Calculations on BaMg<sub>3</sub>(P<sub>2</sub>O<sub>7</sub>)<sub>2</sub> (#14) (300 K) with r²SCAN yield an a-axis κ<sub>ph</sub> within one 100 nm crystallite of 2.3 W/m-K, a single-grain lattice thermal conductivity κ<sub>l</sub> (b axis, 100 nm grain) of 1.8 W/m-K and an intragranular κ<sub>lat</sub> along the c axis (grain size 100 nm) of 2.4 W/m-K.

Calculations on KLiThSe<sub>3</sub> (#63) (300 K) with r²SCAN+rVV10 yield an a-axis κ<sub>ph</sub> within one 100 nm crystallite of 2.0 W/m-K, a single-grain lattice thermal conductivity κ<sub>l</sub> (b axis, 100 nm grain) of 0.38 W/m-K and an intragranular κ<sub>lat</sub> along the c axis (grain size 100 nm) of 1.3 W/m-K.